First-principles data

According to r²SCAN, the Mn-Sn compound MnSn (space group P6/mmm, no. 191) has a shear modulus of elasticity of 48.2 GPa, an E-modulus of 115 GPa, a Poisson's coefficient ν of 0.20, a mass per unit volume of 7.18 g/cm3, a modulus of hydrostatic compression of 63.1 GPa and a universal elastic anisotropy (A_U) of 0.07.
According to r2SCAN+rVV10 with HSE06 band edges, B substituting for In in zinc-blende indium phosphide (space group F-43m, no. 216) (at the allowed chemical potentials that minimize its formation energy) has a formation energy (charge 0, Fermi level at VBM) of 2.02 eV and a formation energy (charge -1, Fermi level at VBM) of 4.16 eV.
According to Boltzmann equation in r2SCAN, the indium tin oxide In4Sn3O12 (space group P-1, no. 2) has a fractional contribution of intermode tunnelling to κ_ph at T = 300 K from the phonon Boltzmann equation in r2SCAN of 18.35 %, a ratio of maximum to minimum directional lattice thermal conductivity at 300 K from the Boltzmann transport equation with the r2SCAN functional of 1.37, a lowest directional κ_L at 300 K (r2SCAN) of 3.45 W/(m K), a mean relative spectral width of the phonon modes at 300 K from Boltzmann transport theory at the r²SCAN level of 2.80 % and a direction-averaged lattice contribution to the thermal conductivity at 300 K from Boltzmann transport theory at the r2SCAN level of 3.94 W/(m K).
At the r²SCAN level, Nb4VB6 (space group Cmmm) shows a computed electronic band gap of 0.00 eV.
According to r2SCAN+U, orthorhombic perovskite ScVO3 has a mean Sc Bader volume of 8.6 Å^3, a mean V Bader volume of 7.7 Å^3 and a mean O Bader volume of 11.8 Å^3.
According to the study of adsorption in HSE06+D4 (starting from r2SCAN's structures), the (001) facet of Ti(CO3)2 (titanium(IV) carbonate) (space group P21/c, no. 14) has a HSE06-D4 adsorption energy of CO of -0.21 eV.
At the r²SCAN level, Ti2Sn (space group Cmcm) shows an absorption cross section per unit volume of a small sphere in water from 400 to 700 nm of 14 μm²/μm³ and an absorption cross section per unit volume of a small sphere in water from 700 to 1350 nm of 4.5 μm²/μm³.
At the r²SCAN level, the gold tin antimonide AuSnSb (space group P213, no. 198) (+2% equibiaxial strain in (001)) shows a DOS near E_F (about ±0.4 eV) of 0.406 states/eV per atom, a strain-induced change in total energy of 9.310 meV/atom and a ⟨σ_∥⟩ (tension positive) of 2.775 GPa.
According to HSE, the cadmium tin selenide CdSnSe (space group P3m1, no. 156) has a formation energy of -0.19 eV per atom.
According to r²SCAN, the calcium cobalt platinum germanide Ca2CoPt3Ge4 (space group P-4m2, no. 115) has an atomic volume of 18.2 Å³/atom.
At the GGA-PBEsol level, the strontium bismuth oxide SrBi2O6 (space group P-31m, no. 162) shows a computed electronic band gap of 1.31 eV. Measurements on SrBi2O6 (P-31m) find an optical gap of 2.0 eV (diffuse reflectance).
At the r²SCAN level, the (010) surface of CrB-type ScSi (space group Cmcm) (ending in Sc over Si) shows an outward displacement of the outermost Sc atoms relative to the slab centre of -0.12 Å.
At the GGA-PBEsol level, α-TiCr2 (+3% equibiaxial strain in (001)) shows a lowest zone-centre optic mode frequency (negative when imaginary) of 215.8 cm⁻¹.
At the HSE level, the lanthanum aluminum tantalum oxide LaAlTa2O8 (space group P2/m, no. 10) shows a formation energy of -3.04 eV per atom.
According to r2SCAN+U, the barium uranium plutonium oxide Ba3U2PuO9 (space group Cm, no. 8) has a magnetic moment on the plutonium atom of 4.24 Bohr magnetons.
At the GGA-PBEsol level, the (11-20) facet of lithium cerium copper phosphide LiCeCu2P2 (space group P-3m1, no. 164) (7.9 Å thick layer) shows a magnetization M of 0.15 μB/atom.